DFT results

Calculations on Y solute in hcp Co at 650 K with DFT-r2SCAN yield a free energy of segregation to grain boundaries of -1.470 eV, a segregation energy at the deepest site of -1.341 eV and a volume added per dissolved atom of 15.022 Å³.

With DFT-r2SCAN, we obtain for the Cu(Fe) alloy at 550 K a free energy of segregation to grain boundaries of -0.140 eV, a segregation energy at the deepest site of -0.138 eV and a volume added per dissolved atom of 1.30 Å³.

With DFT-r2SCAN, we obtain for the Ni(Br) alloy at 600 K a free energy of segregation to grain boundaries of -1.22 eV, a segregation energy at the deepest site of -1.44 eV and a volume added per dissolved atom of 8.07 Å³.